Computed values

## Ta3Mn8Si in P3m1
DFT-r2SCAN results
net magnetic moment: 0.00 μB per atom

## GdCu4Ag in F-43m, #216
DFT-r2SCAN results
net magnetic moment: 0.00 μB per atom